{"compound": "Mg3Sc2UN6", "space_group": "C2/m, no. 12", "method": "r2SCAN", "field gradient Vzz (Sc) [×10²¹ V/m²]": 1.44, "field gradient's asymmetry (Sc)": 0.06, "quadrupole coupling size (Sc) [MHz]": 7.67, "highest NQR line (Sc) [MHz]": 1.64, "field gradient Vzz (U) [×10²¹ V/m²]": 22.6, "field gradient's asymmetry (U)": 0.00}
{"compound": "Pd3In2Bi2", "space_group": "R-3m", "method": "r2SCAN+rVV10", "field gradient Vzz (In) [×10²¹ V/m²]": 11.0, "field gradient's asymmetry (In)": 0.00, "quadrupole coupling size (In) [MHz]": 205, "highest NQR line (In) [MHz]": 34.2, "field gradient Vzz (Bi) [×10²¹ V/m²]": 34.3, "field gradient's asymmetry (Bi)": 0.00}
{"compound": "NaAgC5O5·2H2O", "space_group": "Pbcm, no. 57", "method": "r2SCAN+rVV10", "field gradient Vzz (Na) [×10²¹ V/m²]": -0.61, "field gradient's asymmetry (Na)": 0.02, "quadrupole coupling size (Na) [MHz]": 1.54, "highest NQR line (Na) [MHz]": 0.769, "field gradient Vzz (Ag) [×10²¹ V/m²]": -10.7, "field gradient's asymmetry (Ag)": 0.95}
{"compound": "Rh2VSn", "space_group": "I4/mmm, no. 139", "method": "r2SCAN", "field gradient Vzz (Rh) [×10²¹ V/m²]": 3.19, "field gradient's asymmetry (Rh)": 0.03, "field gradient Vzz (V) [×10²¹ V/m²]": -0.52, "field gradient's asymmetry (V)": 0.00, "quadrupole coupling size (V) [MHz]": 0.652, "highest NQR line (V) [MHz]": 0.140}